First-principles data

At the PW91 level, GeSb2Se4 [I-4m2] shows a unit-cell volume (Z = 2) of 381.6 Å³.
At the r²SCAN level, ordered Sn0.5Ge0.5 [No. 186] shows a unit-cell volume of 114.9 Å³ and a number of atoms in the cell of 4.
According to HSE06+D3, CdLi2SiTe4 [No. 31] has a cell volume (16 atoms) of 455.4 Å³.
According to PBE, GaInN2 [P3m1] has a unit-cell volume of 56.34 Å³ and a number of formula units Z of 1.
At the rev-vdW-DF2 level, 3R-tantalum disulphide shows a unit cell volume (hexagonal axes) of 173.7 Å³ and a number of atoms in the cell of 9.
According to PET-OMAD-S (machine-learned potential), BaPbSe2 [P4/mmm] has a unit cell volume of 128.2 Å³, a number of atoms in the cell of 4 and a volume per atom of 32.06 Å³.
According to PET-MAD-S 1.6 (machine-learned potential), TlLi2Cl3 [No. 71] has a unit cell volume of 270.3 Å³ and a number of formula units Z of 2.
At the PBEsol level, Rb2LiYF6 [Fm-3m] shows a unit-cell volume (Z = 4) of 617.0 Å³ and a volume per atom of 15.43 Å³.
At the r²SCAN level, VY6O12 [No. 148] shows a volume of the conventional unit cell (hexagonal axes) of 749.6 Å³ and a number of formula units Z of 3.
According to r²SCAN, Ga5Ni3Ca2 [No. 72] has a cell volume of 666.0 Å³ and a number of formula units Z of 4.
At the r2SCAN+rVV10 level, Sc2S2Te [No. 160] shows a cell volume V (hexagonal axes, Z = 3) of 354.4 Å³ and a volume per atom of 23.63 Å³.
At the r²SCAN level, Al2Ru2YB [No. 123] shows a unit-cell volume of 94.80 Å³ and a number of formula units Z of 1.
At the r2SCAN+rVV10 level, NbTaS6 [No. 2] shows a volume of the unit cell of 305.9 Å³ and a number of formula units Z of 2.
According to r²SCAN, Mo2TcAlSi5 [I4mm] has a unit cell volume of 240.7 Å³ and a number of formula units Z of 2.
At the rev-vdW-DF2 level, Sn3NbS2Se6 [No. 10] shows a volume of the conventional unit cell (Z = 1) of 297.9 Å³.
According to LDA, Zr2S3Te [P3m1] has a cell volume V of 136.8 Å³ and a number of formula units Z of 1.
According to LDA, Ir2PtCuAl4 [C222] has a volume of the conventional unit cell (16 atoms) of 214.2 Å³ and a volume per atom of 13.38 Å³.
According to LDA, ordered In0.25Ga0.75Te [No. 156] has a cell volume of 243.5 Å³, a number of atoms in the cell of 8 and a volume per atom of 30.43 Å³.
At the r²SCAN level, Zn2La2N3 [No. 12] shows a cell volume (14 atoms) of 213.5 Å³ and a volume per atom of 15.25 Å³.
At the PBEsol level, ZnK4P2 [No. 166] shows a cell volume (hexagonal axes, Z = 3) of 699.4 Å³.
At the PBEsol level, ZnSn2PbS4 [No. 25] shows a volume of the unit cell of 182.4 Å³ and a number of formula units Z of 1.
According to PBE, AlSc2InN4 [No. 156] has a cell volume of 111.2 Å³ and a number of formula units Z of 1.
At the PBEsol level, NiMoTi2 [No. 225] shows a unit-cell volume of 224.9 Å³, a number of formula units Z of 4 and a volume per atom of 14.05 Å³.
According to PBE, YLa3O6 [No. 6] has a unit-cell volume (10 atoms) of 159.3 Å³.